DFT results

Formula & Symmetry & Theory & Net magnetic moment [μB/formula unit] \\
\hline
VPt8 & I4/mmm & DFT-PBE & 0.00 \\